{"formula": "Ba-Mg-Zn compound Ba₄Mg₃Zn", "sg": "P4/mmm, tetragonal", "xc": "r²SCAN", "E_hull [meV per atom]": 36, "atomization energy per atom [eV per atom]": 1.92, "density of states at the Fermi level [per eV per atom]": 0.77, "bare Sommerfeld coefficient [mJ/(mol K²)]": 14.56, "crystallographic density Dx [g/cc]": 3.59}
{"formula": "titanium iron silicide Ti₂Fe₃Si", "sg": "P6₃/mmc, hexagonal", "xc": "r²SCAN", "E_hull [meV per atom]": 0.0, "atomization energy per atom [eV per atom]": 5.16, "density of states at the Fermi level [per eV per atom]": 0.36, "bare Sommerfeld coefficient [mJ/(mol K²)]": 5.16, "crystallographic density Dx [g/cc]": 6.25}
{"formula": "osmium cobalt germanide Os₂Co₃Ge", "sg": "P3̄m1, trigonal", "xc": "PBEsol+DMFT", "linear specific heat coefficient γ [mJ/(mol K²)]": 23.892}
{"formula": "Mo2Te3Se", "sg": "Pm", "xc": "r2SCAN+rVV10", "E_hull [meV per atom]": 28, "atomization energy per atom [eV per atom]": 4.09, "density of states at the Fermi level [per eV per atom]": 0.21, "bare Sommerfeld coefficient [mJ/(mol K²)]": 2.94, "crystallographic density Dx [g/cc]": 7.18, "ΔHf (incl. SOC) [eV per atom]": -0.387}
{"formula": "In-Sn-Bi compound In₇SnBi₂", "sg": "P1̄, triclinic", "xc": "r2SCAN+rVV10", "E_hull [meV per atom]": 40, "atomization energy per atom [eV per atom]": 2.68, "density of states at the Fermi level [per eV per atom]": 0.45, "bare Sommerfeld coefficient [mJ/(mol K²)]": 10.6, "crystallographic density Dx [g/cc]": 8.04, "ΔHf (incl. SOC) [eV per atom]": 0.022}
{"formula": "Pd7Au2", "sg": "P-31m", "xc": "r²SCAN", "E_hull [meV per atom]": 17, "atomization energy per atom [eV per atom]": 3.98, "density of states at the Fermi level [per eV per atom]": 1.09, "bare Sommerfeld coefficient [mJ/(mol K²)]": 23.22, "crystallographic density Dx [g/cc]": 13.54, "ΔHf (incl. SOC) [eV per atom]": -0.040}
{"formula": "As2 Ba1 O8 Zn2", "sg": "P2₁/c, monoclinic", "xc": "r2SCAN, harmonic", "first phonon band gap edge ratio from r2SCAN (upper/lower, 1 when there is no gap)": 1.04, "ZPVE (r²SCAN) [meV per atom]": 68.0, "r2SCAN phonon entropy Sph(298 K) [J/(mol K)]": 302}
{"formula": "Ta-Nb-Mn compound Ta₃NbMn₂", "sg": "P4/mmm, tetragonal", "xc": "r²SCAN", "E_hull [meV per atom]": 52, "atomization energy per atom [eV per atom]": 6.16, "density of states at the Fermi level [per eV per atom]": 0.46, "bare Sommerfeld coefficient [mJ/(mol K²)]": 6.54, "crystallographic density Dx [g/cc]": 13.34, "ΔHf (incl. SOC) [eV per atom]": -0.047}
{"formula": "Cu1 I1 O6 Sr1 (112̄0)", "sg": "P312, trigonal", "case": "d_slab = 7.7 Å", "xc": "PBEsol+DMFT", "linear specific heat coefficient γ [mJ/(mol K²)]": 29.286}
{"formula": "Hf-Pd-Sn compound Hf₆PdSn", "sg": "Pm3̄, cubic", "xc": "r²SCAN", "E_hull [meV per atom]": 86, "atomization energy per atom [eV per atom]": 5.94, "density of states at the Fermi level [per eV per atom]": 1.03, "bare Sommerfeld coefficient [mJ/(mol K²)]": 19.44, "crystallographic density Dx [g/cc]": 13.01, "ΔHf (incl. SOC) [eV per atom]": -0.251}
{"formula": "aluminum carbide Al₂C", "sg": "P3̄m1, trigonal", "xc": "r²SCAN", "E_hull [meV per atom]": 118, "atomization energy per atom [eV per atom]": 4.99, "density of states at the Fermi level [per eV per atom]": 0.14, "bare Sommerfeld coefficient [mJ/(mol K²)]": 0.96, "crystallographic density Dx [g/cc]": 2.98}
{"formula": "Hf-Ti-In compound HfTi₂In", "sg": "P4/mmm, tetragonal", "xc": "r²SCAN", "E_hull [meV per atom]": 14, "atomization energy per atom [eV per atom]": 4.71, "density of states at the Fermi level [per eV per atom]": 0.77, "bare Sommerfeld coefficient [mJ/(mol K²)]": 7.24, "crystallographic density Dx [g/cc]": 8.32, "ΔHf (incl. SOC) [eV per atom]": -0.181}
{"formula": "Co2SnAs", "sg": "P21/c", "xc": "r²SCAN", "E_hull [meV per atom]": 27, "atomization energy per atom [eV per atom]": 3.97, "density of states at the Fermi level [per eV per atom]": 0.10, "bare Sommerfeld coefficient [mJ/(mol K²)]": 0.92, "crystallographic density Dx [g/cc]": 8.85, "ΔHf (incl. SOC) [eV per atom]": -0.076}
{"formula": "titanium iron arsenide Ti₆FeAs₂", "sg": "P6̄2m, hexagonal", "xc": "r²SCAN", "E_hull [meV per atom]": 44, "atomization energy per atom [eV per atom]": 4.93, "density of states at the Fermi level [per eV per atom]": 0.61, "bare Sommerfeld coefficient [mJ/(mol K²)]": 12.87, "crystallographic density Dx [g/cc]": 5.86}
{"formula": "Sr-Mg-Pd-In compound SrMgPd₂In₄", "sg": "Amm2, orthorhombic", "xc": "r²SCAN", "E_hull [meV per atom]": 65, "atomization energy per atom [eV per atom]": 3.22, "density of states at the Fermi level [per eV per atom]": 0.28, "bare Sommerfeld coefficient [mJ/(mol K²)]": 5.28, "crystallographic density Dx [g/cc]": 7.21}
{"formula": "yttrium palladium platinum silicide Y₂Pd₃PtSi₄", "sg": "P4̄m2, tetragonal", "xc": "r²SCAN", "E_hull [meV per atom]": 61, "atomization energy per atom [eV per atom]": 5.46, "density of states at the Fermi level [per eV per atom]": 0.42, "bare Sommerfeld coefficient [mJ/(mol K²)]": 10.0, "crystallographic density Dx [g/cc]": 7.83, "ΔHf (incl. SOC) [eV per atom]": -0.967}